Simulation summary

Formula; Symmetry; System; Method; Remark; Total magnetic moment per cell [Bohr magnetons]; Largest local spin magnetic moment μ_spin [Bohr magnetons]
orthorhombic AlBNP; Pmc2₁; neutral aluminum-site vacancy, 64-atom simulation cell; r2SCAN+D3(BJ)-ATM; doubtful: the cell isn't fully relaxed; 1.339; 0.277